{"formula": "orthorhombic MgRhP", "sg": "#62", "xc": "r²SCAN", "interband ε2 (0.5 eV)": 32, "interband ε2 (0.75 eV)": 26, "interband ε2 (1 eV)": 24, "interband ε2 (1.25 eV)": 28, "interband ε2 (1.5 eV)": 22, "interband ε2 (2 eV)": 10}
{"formula": "rhombohedral Ca3Pd2", "sg": "#148", "xc": "r²SCAN", "width of hyperbolic range [eV]": 0.00, "mean interband ε2 from 800 to 2500 nm": 36}
{"formula": "tetragonal Nd2BiN", "sg": "#129", "xc": "r2SCAN+SOC", "remark": "The undoped crystal's own electrons and holes change the coefficient by 10 μV/K or more up to 10²⁰ per cm³ at 300 K, up to 10²¹ at 600 K and up to 10²¹ at 900 K, and the second set's often at heavier doping and lower temperature too. Those values, of which some even have their sign reversed, hang on the overlap, and on giving electrons and holes the same relaxation time. r2SCAN can close a real gap. In the DFT code and without spin-orbit coupling, HSE06 gives these bands no gap", "undoped conductivity over relaxation time (a, 300 K) [×10¹⁸ per Ω m s]": 26, "undoped conductivity over relaxation time (a, 600 K) [×10¹⁸ per Ω m s]": 27, "undoped conductivity over relaxation time (a, 900 K) [×10¹⁸ per Ω m s]": 32, "undoped conductivity over relaxation time (c, 300 K) [×10¹⁸ per Ω m s]": 26, "undoped conductivity over relaxation time (c, 600 K) [×10¹⁸ per Ω m s]": 31, "undoped conductivity over relaxation time (c, 900 K) [×10¹⁸ per Ω m s]": 36}
{"formula": "orthorhombic Sc2Rh3Si2", "sg": "#72", "xc": "r²SCAN", "volume [Å³ per atom]": 15.4}
{"formula": "monoclinic In7Ga2Bi2", "sg": "#12", "xc": "r²SCAN", "permittivity at 633 nm (ε1)": -36, "permittivity at 633 nm (ε2)": 25}
{"formula": "trigonal GaAu2Cu9", "sg": "#164", "xc": "r²SCAN", "calculated band gap [eV]": 0.00}
{"formula": "cubic FeGe", "xc": "LDA", "calculated least direct gap [eV]": 0.12}
{"formula": "orthorhombic BaPdSi2", "sg": "#59", "xc": "r²SCAN", "mean Bader charge (Ba) [e]": 1.21, "mean Bader charge (Pd) [e]": -1.05, "mean Bader charge (Si) [e]": -0.08}
{"formula": "tetragonal Be2SnGeP4", "sg": "#82", "xc": "r2SCAN shifted to the HSE06 gap", "refractive index at 589 nm (across c)": 3.42, "refractive index at 589 nm (along c)": 3.31}
{"formula": "La2Au3Zn4In", "sg": "P-4m2", "xc": "r²SCAN", "mean Bader basin volume (La) [Å³]": 23.0, "mean Bader basin volume (Au) [Å³]": 26.5, "mean Bader basin volume (Zn) [Å³]": 15.9, "mean Bader basin volume (In) [Å³]": 22.1}
{"formula": "AgGaTe3", "sg": "C2/c", "xc": "r2SCAN+rVV10", "energy above hull [meV/atom]": 88, "cohesive energy [eV/atom]": 2.90, "density [g/cm³]": 6.53, "formation energy with spin-orbit coupling [eV/atom]": -0.147}
{"formula": "tetragonal Fr3CuCl5", "sg": "#140", "xc": "r2SCAN+rVV10", "nearest neighbours (Cu–Cl) [Å]": 2.23, "nearest neighbours (Fr–Cl) [Å]": 3.43}
{"formula": "In(101) [I4/mmm]/MoO2(101) [P4_2/mnm] junction", "xc": "r2SCAN+rVV10", "work of separation [J/m²]": 1.09, "shortest distance across [Å]": 2.43}
{"formula": "monoclinic Ta5W", "sg": "#12", "xc": "r²SCAN", "shear modulus [GPa]": 73.4, "Young's modulus [GPa]": 198, "Poisson ratio": 0.35, "density [g/cm³]": 17.1, "hydrostatic bulk modulus [GPa]": 216, "universal anisotropy index": 0.02}
{"formula": "monoclinic Zr6CN4O", "sg": "#5", "case": "(001) in-plane biaxial strain of -1.5%", "xc": "PET-OMat-S (machine-learned potential)", "energy relative to the unstrained cell [meV/atom]": 6.719, "mean in-plane stress, positive in tension [GPa]": -5.949}
{"formula": "hexagonal TaMoRu3Pt3", "sg": "#187", "xc": "r²SCAN", "calculated band gap [eV]": 0.00}
{"formula": "cubic Y4Po3Te", "sg": "#221", "xc": "HSE", "density of states within about 0.4 eV of the Fermi level [states/eV per atom]": 0.646}
{"formula": "monoclinic Cs2Cu2PdBr6", "sg": "#12", "xc": "r2SCAN+rVV10", "energy above hull [meV/atom]": 17, "cohesive energy [eV/atom]": 3.11, "density [g/cm³]": 4.95}
{"formula": "tetragonal CuAlSnSe4", "sg": "#82", "case": "N replacing Se", "xc": "HSE", "remark": "further charges may be stable", "transition level above valence band (0/-1) [eV]": 0.62, "transition level below conduction band (0/-1) [eV]": 0.97}
{"formula": "tetragonal Ta2Mo", "sg": "#123", "xc": "r²SCAN", "mean Bader basin volume (Ta) [Å³]": 16.7, "mean Bader basin volume (Mo) [Å³]": 17.9}
{"formula": "rhombohedral Mg2Cd5Te7", "sg": "#160", "xc": "GGA-PBEsol", "volume [Å³ per atom]": 33.9}
{"formula": "rhombohedral Tb4Sc3Se7", "sg": "#166", "xc": "r²SCAN", "volume [Å³ per atom]": 22.4}
{"formula": "orthorhombic Ca3Al2N4", "sg": "#19", "xc": "r²SCAN", "shear modulus [GPa]": 75.9, "Young's modulus [GPa]": 187, "Poisson ratio": 0.23, "density [g/cm³]": 3.12, "hydrostatic bulk modulus [GPa]": 117, "universal anisotropy index": 0.15, "measured": "Ca3Al2N4 (monoclinic, first polymorph): density = 3.097 g/cm³ (single crystal, calculated from X-ray cell)"}
{"formula": "monoclinic NaLiMoF6", "sg": "#15", "xc": "r2SCAN+U", "electrons per atom (filled shells, Mo 4d)": 3.4, "band centre from the valence band top (filled shells, Mo 4d) [eV]": -3.82, "electrons per atom (filled shells, F 2p)": 5.6, "band centre from the valence band top (filled shells, F 2p) [eV]": -4.12}